Calculated properties

[DFT-r2SCAN] Nb2O3 (No. 148): static k value = 26.5
[DFT-HSE06] zinc-blende GeSi, temperature: 300: largest principal value of the lattice thermal conductivity tensor at 300 K (HSE06, phonon BTE) = 135.99 W m-1 K-1, mean lattice contribution to the thermal conductivity at 300 K with all elements monoisotopic (Boltzmann equation, HSE06) = 203.80 W m-1 K-1, fractional four-phonon scattering rate Γ_4/Γ_tot of heat-carrying phonons at 300 K from the HSE06 Boltzmann transport equation (BTE) = 11.0 %, phonon mean free path at 50% cumulative lattice thermal conductivity at 300 K (BTE, HSE06) = 895.7 nm, phonon thermal conductivity along a at 300 K from the BTE with HSE06 force constants = 135.99 W m-1 K-1, κ_lat along the b axis at 300 K from the phonon Boltzmann equation in HSE06 = 135.99 W m-1 K-1
[r²SCAN+U] CrTiTaO6 (No. 102): magnetization M = 0.00 μ_B/atom
[r²SCAN+U] Mn7(PO4)6 (P-1): formation energy from the elements = -2.37 eV atom⁻¹
[DFT-HSE06] HgPbS2 (No. 115), at 0.5 gigapascals: lowest optical phonon frequency at Γ (imaginary shown as negative) = 22.88 1/cm
[r²SCAN+rVV10] Rb2NaCeAt6 (No. 225): formation energy from the elements = -1.35 eV atom⁻¹
[DFT-r2SCAN] Ca2PtO4 (No. 65): energy above hull (E_hull) = 6 meV per atom, cohesive energy E_c = 5.24 eV atom⁻¹, D_calc = 5.58 g cm⁻³, DFT+SOC formation energy = -2.219 eV atom⁻¹
[r²SCAN+U] LiLa2WO6 (No. 14): energy above hull (E_hull) = 26 meV per atom, D_calc = 7.40 g cm⁻³
[r²SCAN+rVV10 shifted to the HSE06 gap] MgIn2Po4 (I-42m): long-wavelength limit of the optical refractive index n_∞ = 3.32, high-frequency dielectric constant ε_∞ = 11.0, 589 nm refractive index = 4.05, birefringence in the long-wavelength limit = 0.065, birefringence at 589 nm = 0.371, direct absorption onset at α = 1 μm⁻¹ = 0.57 eV
[r²SCAN+rVV10] SrAg3As2 (No. 12): formation energy from the elements = -0.38 eV atom⁻¹
[r²SCAN+U] MgInPuCl6 (No. 163): saturation magnetic polarisation J_s = 0.21 T
[DFT-HSE06] KScS2 (No. 166): valence band complexity factor N_v*K* from HSE06 = 1.3, hole mass m_h along the lowest-mass direction with the HSE06 hybrid functional = 0.53 m_0, largest eigenvalue of the HSE06 hole effective mass tensor = 4.24 m_0, smallest HSE06-calculated vertical energy distance from the hole band to the next band near the VB edge = 0.07 eV, assured N_v*K* for holes (HSE06) = 1.3, assured HSE06 hole DOS effective mass = 0.92 m_0
[r²SCAN with HSE06 band edges] FeSi2 (Cmce), Sb on Si's site, site 16g at 0.13 0.23 0.45, in the growth that favours it most (remark: further charges may be stable): defect formation energy ΔH_D,q (q = +1, E_F = E_V) = 1.60 eV, defect formation energy ΔH_D,q (q = 0, E_F = E_V) = 2.96 eV
[DFT-r2SCAN] C15b HfNi5: mean atoms-in-molecules (AIM) basin volume for Hf = 12.4 Å³, mean atoms-in-molecules (AIM) basin volume for Ni = 12.0 Å³
[DFT-r2SCAN] AmZnSbO (No. 129): atomic volume = 20.8 Å3/atom
[r²SCAN+rVV10] amorphous Te60S32Ge8 (remark: a learned potential made the glass): material density = 4.72 g cm⁻³